[DFT-r2SCAN] PtCuBe2 [P21]: conventional cell volume (8 atoms) = 87.52 Å³
[MACE-MPA-0 (machine-learned potential)] CsRbLaRuO6 [F-43m]: volume of the conventional unit cell (Z = 4) = 654.0 Å³
[DFT-r2SCAN] Heusler ScNi2Sn [Fm-3m]: cell volume V (16 atoms) = 240.3 Å³
[r2SCAN+rVV10] NaInThBr6 [P-31c]: volume of the conventional unit cell = 652.3 Å³, number of atoms in the cell = 18
[r2SCAN+rVV10] Li2PaBr6 [P-31m]: unit-cell volume (9 atoms) = 258.3 Å³
[PET-OMAD-S (machine-learned potential)] Y2Sc3In3N8 [Cmm2]: unit cell volume = 400.2 Å³, number of formula units Z = 2
[SG4] GaAl4N5 [Imm2]: volume of the conventional unit cell = 211.7 Å³, number of formula units Z = 2
[r2SCAN+D4] Sc5Sn3 [P63/mcm]: unit cell volume (16 atoms) = 370.9 Å³
[r2SCAN+D4] HTeO2Cl [P212121]: unit cell volume (20 atoms) = 318.4 Å³
[DFT-PBEsol] Sn2MnO4 [P42/mbc] (remark: not the ground state): cell volume V (Z = 4) = 398.2 Å³
[DFT-PBEsol] Cd2ZnF6 [Immm]: conventional cell volume = 217.4 Å³, number of formula units Z = 2, volume per atom = 12.08 Å³
[PET-OMat-S (machine-learned potential)] TaCoSn [P-62m]: unit cell volume (9 atoms) = 147.7 Å³